Calculated properties

crystal & space group & system & functional & remark & result \\
\hline
TaAu & P4/nmm & - & MACE-MPA-0 (machine-learned potential) & - & lowest optical phonon at the zone centre (negative if imaginary) 30.07 cm⁻¹ \\
monoclinic Ca$_4$LaO(BO$_3$)$_3$ & Cm & - & r2SCAN & signs depend on the cell's orientation & Pockels coefficient (r23) -0.66 pm/V; Pockels coefficient (r13) 0.56 pm/V; Pockels coefficient (r62) -0.56 pm/V; Pockels coefficient (r51) 0.20 pm/V \\
trigonal Fe$_7$Co$_2$ & P$\bar{3}$m1 & - & PBEsol & - & volume 11.0 Å³/atom \\
trigonal Fe$_7$Ni$_2$ & P$\bar{3}$m1 & (10$\bar{1}$6) slab & r2SCAN & - & surface energy 2.56 J/m2 \\
tetragonal Fe$_6$GaGe & P4/mmm & - & r2SCAN & - & highest phonon frequency 314 cm-1; mean phonon frequency 204 cm-1; Debye temperature of the mean phonon frequency 392 K; widest phonon gap 0 cm-1; zero point energy 38.0 meV/atom; isochoric specific heat at 298 K 0.384 J/(g K) \\
monoclinic YScTa$_2$Ir$_4$Sb$_4$ & Pm & - & LDA & doubtful: it includes the strain energy of another functional's geometry & formation energy -0.69 eV/atom \\
monoclinic Ca$_2$Cu$_2$Al$_3$ & C2/m & - & r2SCAN & - & resistivity times mean free path along worst axis 22.0 ×10⁻¹⁶ Ω m² \\
V2MoPb & Ama2 & - & r2SCAN & - & density of states within about 0.2 eV of the Fermi level 0.467 states/eV per atom \\
cubic Na$_{10}$YbSn$_{12}$ & I$\bar{4}$3m & - & r2SCAN & - & mean Bader charge (Na) 0.81 e; mean Bader charge (Yb) 1.32 e; mean Bader charge (Sn) -0.79 e \\
Zr2N2O & I4/mmm & (100) surface, 12.0 Å film & LDA & - & calculated smallest direct gap 2.268 eV \\
Ti4Ru & R-3m & - & r2SCAN & - & states at the Fermi level per eV per atom of its element (Ti 3d) 0.89; states at the Fermi level per eV per atom of its element (Ru 4d) 0.17 \\
tetragonal Zr$_6$Ti$_4$CuAg & I4/mmm & - & HISS & - & volume 20.0 Å³/atom \\